First-principles data

crystal, symmetry, functional, result
PdPtW, Cmcm, DFT-LDA, unit cell volume (Z = 4) 174.2 Å³
Co3DyMn2, P6_3mc, r2SCAN meta-GGA, volume of the unit cell (12 atoms) 174.8 Å³; volume per atom 14.57 Å³
HfMgZn2, R3m, r2SCAN meta-GGA, cell volume (hexagonal axes) 3625 Å³; number of atoms in the cell 204
CaO6SrTiZr, I-4, DFT (PBE), unit cell volume 256.4 Å³; number of atoms in the cell 20
Cs2Rb2BeP2, R-3m, WC, "cell volume V (hexagonal axes, 21 atoms) 778.9 Å³"
xenotime yttrium phosphate, -, r2SCAN meta-GGA, conventional cell volume (24 atoms) 287.2 Å³
MnO7Rb2V2, C2/m, r2SCAN+U, unit cell volume 397.0 Å³; number of formula units Z 2; volume per atom 16.54 Å³
W3Pt, Pm-3n, TPSS, unit cell volume 124.4 Å³; number of formula units Z 2; volume per atom 15.55 Å³
Ag5Au3Si2, Pmma, r2SCAN meta-GGA, volume of the unit cell 1437 Å³; number of formula units Z 8
BiCaLi, I4/mmm, PET-OMAD-S (machine-learned potential), unit-cell volume 321.2 Å³; number of formula units Z 4
MgO4Zn3, P3m1, DFT-LDA, volume of the conventional unit cell 91.62 Å³; number of formula units Z 1
vanadium dioxyfluoride, P1, r2SCAN meta-GGA, unit cell volume (Z = 4) 199.4 Å³
melilite-type Ca2O7Si2Zn, -, HSE06+D3, unit cell volume (24 atoms) 298.3 Å³
InSeTe2, P2_1/m, r2SCAN+rVV10, unit cell volume (Z = 2) 237.8 Å³; volume per atom 29.73 Å³
potassium chromite, R3m, DFT (PBE), "unit cell volume (hexagonal axes, Z = 6) 295.7 Å³"
KO6Rb, C2/m, DFT (PBEsol), volume of the conventional unit cell 270.1 Å³; number of formula units Z 2; volume per atom 16.88 Å³